Computed values

According to r2SCAN+rVV10 shifted to the HSE06 gap, CsPuSe₂ (cesium plutonium selenide) (R3̄m) has a calculated excess of the optical onset over the energy gap of 0.72 eV, a direct optical absorption onset E_onset at 10 μm⁻¹ of 2.64 eV, an α_direct at λ = 589 nm of 0.00 per μm and a theoretical maximum power conversion efficiency of a 0.5 μm thick solar cell from direct absorption of 10.4 %.
According to r2SCAN+U shifted to the HSE06 gap, Mg₃₀NiAlO₃₂ (magnesium nickel aluminum oxide) (P4/mmm) has a calculated excess of the optical onset over the energy gap of 3.07 eV, a direct optical absorption onset E_onset at 10 μm⁻¹ of 6.78 eV, an α_direct at λ = 589 nm of 0.00 per μm and a theoretical maximum power conversion efficiency of a 0.5 μm thick solar cell from direct absorption of 0.4 %.
At the r2SCAN shifted to the HSE06 gap level, Sr₃Cu₂Fe₂O₅S₂ (I4/mmm) shows a calculated excess of the optical onset over the energy gap of 0.25 eV, a direct optical absorption onset E_onset at 10 μm⁻¹ of 3.51 eV, an α_direct at λ = 589 nm of 0.00 per μm and a theoretical maximum power conversion efficiency of a 0.5 μm thick solar cell from direct absorption of 10.9 %.
At the r2SCAN+rVV10 shifted to the HSE06 gap level, Ba₅SiSb₂ (Pnma) shows a calculated excess of the optical onset over the energy gap of 0.08 eV, a direct optical absorption onset E_onset at 10 μm⁻¹ of 1.32 eV, an α_direct at λ = 589 nm of 39 per μm and a theoretical maximum power conversion efficiency of a 0.5 μm thick solar cell from direct absorption of 28.3 %.
At the r2SCAN+rVV10 shifted to the HSE06 gap level, β-GaS shows a calculated excess of the optical onset over the energy gap of 0.51 eV, a direct optical absorption onset E_onset at 10 μm⁻¹ of 4.00 eV, an α_direct at λ = 589 nm of 0.00 per μm and a theoretical maximum power conversion efficiency of a 0.5 μm thick solar cell from direct absorption of 4.9 %.
At the r2SCAN shifted to the HSE06 gap level, Ba2TaO3N (Cmcm) shows a calculated excess of the optical onset over the energy gap of 0.00 eV, a direct optical absorption onset E_onset at 10 μm⁻¹ of 4.06 eV and a theoretical maximum power conversion efficiency of a 0.5 μm thick solar cell from direct absorption of 22.8 %.
According to r2SCAN shifted to the HSE06 gap+SOC, Ca3Bi2 (P-3m1) has a calculated excess of the optical onset over the energy gap of 0.39 eV, a direct optical absorption onset E_onset at 10 μm⁻¹ of 1.69 eV, an α_direct at λ = 589 nm of 24 per μm and a theoretical maximum power conversion efficiency of a 0.5 μm thick solar cell from direct absorption of 19.8 %.
According to r2SCAN+rVV10 shifted to the HSE06 gap, RbAg2AuS2 (C2/m) has a calculated excess of the optical onset over the energy gap of 0.61 eV, a direct optical absorption onset E_onset at 10 μm⁻¹ of 3.25 eV, an α_direct at λ = 589 nm of 0.00 per μm and a theoretical maximum power conversion efficiency of a 0.5 μm thick solar cell from direct absorption of 3.7 %.
At the r2SCAN+rVV10 shifted to the HSE06 gap level, SrAg₂SnSeS₃ (P1) shows a calculated excess of the optical onset over the energy gap of 1.30 eV, a direct optical absorption onset E_onset at 10 μm⁻¹ of 2.83 eV, an α_direct at λ = 589 nm of 0.54 per μm and a theoretical maximum power conversion efficiency of a 0.5 μm thick solar cell from direct absorption of 7.2 %.
At the r2SCAN+rVV10 shifted to the HSE06 gap level, Bi₃InSn₂Se₈ (bismuth indium tin selenide) (C2/m) shows a calculated excess of the optical onset over the energy gap of 0.42 eV, a direct optical absorption onset E_onset at 10 μm⁻¹ of 1.77 eV, an α_direct at λ = 589 nm of 30 per μm and a theoretical maximum power conversion efficiency of a 0.5 μm thick solar cell from direct absorption of 16.5 %.
At the r2SCAN+U+rVV10 shifted to the HSE06 gap level, NaTlFeCl₅ (sodium thallium iron chloride) (C2/c) shows a calculated excess of the optical onset over the energy gap of 0.02 eV, a direct optical absorption onset E_onset at 10 μm⁻¹ of 2.82 eV, an α_direct at λ = 589 nm of 0.00 per μm and a theoretical maximum power conversion efficiency of a 0.5 μm thick solar cell from direct absorption of 8.4 %.
According to r2SCAN+rVV10 shifted to the HSE06 gap, Fr₄PoS (P4/mmm) has a calculated excess of the optical onset over the energy gap of 0.61 eV, a direct optical absorption onset E_onset at 10 μm⁻¹ of 3.08 eV, an α_direct at λ = 589 nm of 0.30 per μm and a theoretical maximum power conversion efficiency of a 0.5 μm thick solar cell from direct absorption of 13.4 %.
According to r2SCAN shifted to the HSE06 gap+SOC, PbCH5SBr3 (Pm) has a calculated excess of the optical onset over the energy gap of 0.19 eV, a direct optical absorption onset E_onset at 10 μm⁻¹ of 2.60 eV, an α_direct at λ = 589 nm of 4.5 per μm and a theoretical maximum power conversion efficiency of a 0.5 μm thick solar cell from direct absorption of 27.6 %.
At the r2SCAN shifted to the HSE06 gap level, LiLaPH (P4/nmm) shows a calculated excess of the optical onset over the energy gap of 0.23 eV, a direct optical absorption onset E_onset at 10 μm⁻¹ of 2.03 eV, an α_direct at λ = 589 nm of 19 per μm and a theoretical maximum power conversion efficiency of a 0.5 μm thick solar cell from direct absorption of 24.0 %.
At the r2SCAN+rVV10 shifted to the HSE06 gap level, In(SH)Se (Cmc21) shows a calculated excess of the optical onset over the energy gap of 0.29 eV, a direct optical absorption onset E_onset at 10 μm⁻¹ of 3.22 eV, an α_direct at λ = 589 nm of 0.00 per μm and a theoretical maximum power conversion efficiency of a 0.5 μm thick solar cell from direct absorption of 12.6 %.
At the r2SCAN shifted to the HSE06 gap level, AgPaVS₄ (silver protactinium vanadium sulfide) (Imma) shows a calculated excess of the optical onset over the energy gap of 0.14 eV, a direct optical absorption onset E_onset at 10 μm⁻¹ of 1.96 eV, an α_direct at λ = 589 nm of 13 per μm and a theoretical maximum power conversion efficiency of a 0.5 μm thick solar cell from direct absorption of 27.0 %.